First-principles data

We ran rVV10 on C5H4N2O3Se2 (P-1) (on the lattice of C5H4N2O3S2) and found that its effective mass of electrons is 2.34 mₑ.

When CuGeSiAs$_{3}$ (Cm, no. 8) is calculated with HSE, the E$_{form}$ is -0.1 eV atom⁻¹.

We ran r²SCAN on ScGe (Immm) and found that its closest Sc–Ge contact distance is 2.74 Å.

We ran r²SCAN + spin-orbit coupling on SrCd$_{2}$P$_{2}$ (P$\bar{3}$m1, no. 164) and found that its intrinsic Seebeck coefficient at 600 K with DOS scattering is -883 μV K⁻¹ and its intrinsic Seebeck coefficient at 900 K with DOS scattering is -574 μV K⁻¹.

When Mg$_{3}$Bi (I4/mmm, no. 139) is calculated with r²SCAN, the Bi 6s contribution to N(E$_{F}$) in states per eV per Bi atom is 0.021 and the Bi 6p contribution to N(E$_{F}$) in states per eV per Bi atom is 0.31.

When Ba$_{3}$Zn$_{2}$Sb$_{2}$As$_{2}$ (C2/m, no. 12) is calculated with r²SCAN+rVV10, the E$_{form}$ is -1.0 eV atom⁻¹.

When ordered Hf$_{0.5}$Zr$_{0.5}$Ni$_{2}$B$_{2}$ (Cmmm, no. 65) (sheared by +2.4% between the [001] and [010] axes) is calculated with GAM, the density of states N(E) averaged over approximately E$_{F}$ ± 0.2 eV is 0.537 states/eV per atom, the total energy per atom referenced to zero strain is 3.962 meV/atom and the shearing stress (τ) is 5.345 GPa.

We ran GGA-PBE on A15 Cr$_{3}$Ga and found that its spin magnetic moment of Cr is 0.00 μ_B.

When MgAsTe (Pmn2$_{1}$, no. 31) is calculated with GGA-PBEsol, the density of states N(E) averaged over approximately E$_{F}$ ± 0.2 eV is 0.298 states/eV per atom, the unscreened plasma energy averaged over polarisation directions is 4.452 eV and the ρ$_{0λ}$ averaged over transport directions is 21.81 10⁻¹⁶ Ω m².

We ran r²SCAN+rVV10 on Sr$_{3}$Au$_{4}$Sb$_{2}$ (C2/m, no. 12) and found that its average interband ε₂ between 800 and 2500 nm is 9.7.

We ran HSE on V$_{Se}$ in ordered ZnSe$_{0.25}$S$_{0.75}$ (R3m, no. 160) (remark: further charges may be stable) and found that its charge-state transition level (+2/0) referenced to the VBM is 1.03 eV, its charge-state transition level (+2/0) under the CBM is 1.69 eV, its charge-state transition level (0/-2) referenced to the VBM is 2.55 eV and its charge-state transition level (0/-2) under the CBM is 0.17 eV.

When Ca$_{2}$Ga$_{3}$Al$_{2}$ (C2/m, no. 12) is calculated with r²SCAN, the Bader partial charge averaged over Ca sites is 1.31 e, the Bader partial charge averaged over Ga sites is -1.14 e and the Bader partial charge averaged over Al sites is 0.39 e.